Simulation summary

[DFT (r2SCAN)] TaCo2Pd (#166): volume = 13.2 Å³/atom